When hcp cadmium [No. 194] is calculated with PBEsol, the lowest zone-center optical phonon frequency (negative if imaginary) is 37.77 cm-1.

We ran PBEsol on lanthanum disilicide [No. 139] and found that its lowest zone-center optical phonon frequency (negative if imaginary) is 184.0 cm-1.

When ordered CdTe0.75Se0.25 [No. 215] is calculated with r2SCAN, the lowest zone-center optical phonon frequency (negative if imaginary) is 36.16 cm-1.

We ran PET-OMAD-S (machine-learned potential) on MgGa2GeN4 [No. 82] and found that its lowest zone-center optical phonon frequency (negative if imaginary) is 194.9 cm-1, its directionally averaged lattice thermal conductivity κL at 300 K is 71.36 W/mK, its in-plane (⊥ c) lattice thermal conductivity at 300 K is 72.60 W/mK, its phonon thermal conductivity along the c-axis at 300 K is 68.87 W/mK and its isotopically pure lattice thermal conductivity κ_pure at 300 K, averaged over x, y and z is 77.62 W/mK.